PET-OMat-S (machine-learned potential) predicts that K2AgSbCl6 in Fm-3m, #225 has a cell volume of 1224 Å³, a number of atoms in the cell of 40 and a volume per atom of 30.61 Å³. HSE06 gives Pd3AuIn in C2/c, #15 a cell volume of 326.8 Å³, a number of atoms in the cell of 20 and a volume per atom of 16.34 Å³.